formula & space group & method & result \\
\hline
VPt3 & Pm-3m & PBEsol & volume of the conventional unit cell (4 atoms) 57.87 Å³ \\
Ti2CGe & R3m & PBEsol & volume of the conventional unit cell (hexagonal axes) 156.5 Å³; number of formula units Z 3 \\
Ni2ZrTiO6 & R3 & HSE06 & cell volume (hexagonal axes) 320.3 Å³; number of formula units Z 3 \\
Ag2SrO2 & P-3m1 & PBEsol & unit-cell volume 76.94 Å³; number of atoms in the cell 5; volume per atom 15.39 Å³ \\
Lu2ZrO5 & P-1 & r2SCAN & unit cell volume 418.6 Å³; number of formula units Z 4 \\
neodymium iron garnet (Fe5Nd3O12) & - & r2SCAN+U & cell volume V (160 atoms) 2021 Å³; volume per atom 12.63 Å³ \\
RbPt4O8 & R-3m & HSE06 & volume of the unit cell (hexagonal axes) 681.7 Å³; number of atoms in the cell 39; volume per atom 17.48 Å³ \\
ordered Mg0.5Cd0.5Te & R3m & r2SCAN & volume of the unit cell (hexagonal axes, 12 atoms) 413.6 Å³ \\
AlBaGeF & P4/nmm & r2SCAN & cell volume V (Z = 2) 176.2 Å³ \\
rock-salt MgSe & Fm-3m & rSCAN & unit cell volume (8 atoms) 162.8 Å³ \\
Ti2CaLi2N4 & I4_1/acd & r2SCAN & conventional cell volume 1869 Å³; number of atoms in the cell 144; volume per atom 12.98 Å³ \\
dibismuth triselenide (Bi2Se3) & P2_1/m & LDA & cell volume V (10 atoms) 292.7 Å³ \\
Pd10TaHf & C2/m & r2SCAN+SOC & volume of the conventional unit cell (24 atoms) 368.4 Å³ \\
V5Ir4Pt & P4/mmm & SevenNet-l3i5 (machine-learned potential) & cell volume (Z = 1) 140.6 Å³; volume per atom 14.06 Å³ \\
In16Fe3La4 & P4/mmm & r2SCAN & conventional cell volume 566.9 Å³; number of atoms in the cell 23 \\
ordered In0.5Ga0.25Al0.25P0.75As0.25 & Cm & GFN1-xTB (tight binding) & unit cell volume 382.2 Å³; number of atoms in the cell 16; volume per atom 23.89 Å³ \\